Calculated properties

Compound; Space group; Theory; Remark; E_form [eV atom⁻¹]
Lu₅Re₂O₁₂; C2/m; r²SCAN; -; -3.15
NiRh4Al5; P4/m; LAK; doubtful: it includes the strain energy of another functional's geometry; -1.00
ScMoCrMn₃; P6₃mc; r²SCAN; -; 0.03
Pd5InSe; P4/mmm; GGA-PBEsol; -; -0.39
MoAgPt; I4mm; PET-OMAD-S (machine-learned potential); -; 0.01
CsCaBr₂Cl; Cmmm; MACE-MPA-0+D3(BJ) (machine-learned potential); -; -2.37
TiCoIrAg; P4₂22; GGA-PBEsol; -; -0.10
TiMo₄Ga₂; R-3m; r²SCAN; -; 0.02